Calculations on V_S× in cubic PtSnS (P2₁3) with r²SCAN+rVV10 yield a change in total supercell magnetisation on introducing a vacancy of 0.00 μB.
Calculations on a neutral S vacancy in Mo2SeS3 (P3m1) with HSE06+D3 yield a change in total supercell magnetisation on introducing a vacancy of 0.00 μB.
Calculations on V_Mn× in monoclinic BaMn₂Si₂O₇ (C2/c) with r²SCAN+U yield a change in total supercell magnetisation on introducing a vacancy of 3 μB.
Calculations on a neutral Zn vacancy in ZnBeTe2 (P-4m2) with r²SCAN+rVV10 yield a change in total supercell magnetisation on introducing a vacancy of 0.00 μB.